Simulation summary

At the r²SCAN level, Cu2Se [Pn-3m] shows a unit-cell volume of 138.9 Å³ and a number of formula units Z of 2. According to r²SCAN+U+rVV10, K2CdMnCl6 [Fm-3m] has a volume of the unit cell of 1048 Å³ and a number of atoms in the cell of 40.